## NaI (space group P63/mmc)
r2SCAN results
total magnetic moment: 0.00 μB/formula unit